First-principles data

- Sc$_2$Pt$_2$SnTe (I$\bar{4}$2d): DFT (r2SCAN) unit cell volume 519.4 Å³, number of atoms in the cell 24
- AlGaTeSe (P3m1): r2SCAN+D4 unit cell volume 223.1 Å³, number of formula units Z 2
- Ca2P2S6 (P21/c): DFT (r2SCAN) unit cell volume (20 atoms) 443.8 Å³
- Ge$_3$Si (R3m): DFT (r2SCAN) unit cell volume (hexagonal axes) 264.6 Å³, number of atoms in the cell 12, volume per atom 22.05 Å³
- Cs$_2$ScInBr$_6$ (Fm$\bar{3}$m): DFT (r2SCAN) unit cell volume (40 atoms) 1539 Å³
- sodium disulfide (NaS) (Cmce): DFT (r2SCAN) unit cell volume 361.4 Å³, number of atoms in the cell 16
- cesium heptafluorotungstate(VI) (CsWF$_7$) (R3m): DFT (PBE) unit cell volume (hexagonal axes, Z = 3) 943.9 Å³
- Mg$_2$AsN$_3$ (Cmc2$_1$): hybrid DFT (HSE06) unit cell volume (Z = 4) 285.8 Å³, volume per atom 11.91 Å³
- Li$_2$Ga$_3$AlAs$_2$Te$_4$ (Cm): DFT (r2SCAN) unit cell volume 653.3 Å³, number of atoms in the cell 24, volume per atom 27.22 Å³
- InAlN2 (P3m1): vdW-DF-C09 unit cell volume 52.63 Å³, number of formula units Z 1
- Be2CdZnTe4 (Cm): PBE+D3(BJ) unit cell volume 418.3 Å³, number of atoms in the cell 16
- Heusler Ni$_2$NbGa (Fm$\bar{3}$m): r2SCAN+D3 unit cell volume (16 atoms) 205.8 Å³
- MgZnHf2O6 (R3): DFT-LDA unit cell volume (hexagonal axes) 331.4 Å³, number of formula units Z 3, volume per atom 11.05 Å³
- Ca$_2$YTaN$_4$ (P2/m): DFT (r2SCAN) unit cell volume 106.9 Å³, number of formula units Z 1
- Cs$_2$MgCdBr$_6$ (P$\bar{3}$m1): PET-MAD-S 1.6+D3(BJ) (machine-learned potential) unit cell volume 329.1 Å³, number of formula units Z 1
- HfRuGe (P$\bar{6}$m2): hybrid DFT (HSE06) unit cell volume 49.38 Å³, number of atoms in the cell 3, volume per atom 16.46 Å³
- Zn2GaMo3O8 (P43212): r2SCAN+U unit cell volume (56 atoms) 648.5 Å³
- HfZrIrNi (F$\bar{4}$3m): DFT (PBEsol) unit cell volume 265.4 Å³, number of atoms in the cell 16
- niobium phosphide (NbP) (I4$_1$md): DFT (PBEsol) unit cell volume 124.3 Å³, number of formula units Z 4, volume per atom 15.54 Å³
- BaSn$_2$O$_5$ (P2$_1$2$_1$2$_1$): DFT (r2SCAN) unit cell volume 472.3 Å³, number of atoms in the cell 32
- LaSbOSe2 (P4/nmm): r2SCAN+rVV10 unit cell volume 239.7 Å³, number of formula units Z 2, volume per atom 23.97 Å³
- Heusler Co2HfSn (Fm-3m): DFT (r2SCAN) unit cell volume 240.8 Å³, number of formula units Z 4
- V2CGe (R-3m): DFT-LDA unit cell volume (hexagonal axes, Z = 3) 138.2 Å³
- titanium monoxide (TiO) (P$\bar{6}$2m): DFT (r2SCAN) unit cell volume 61.55 Å³, number of formula units Z 3, volume per atom 10.26 Å³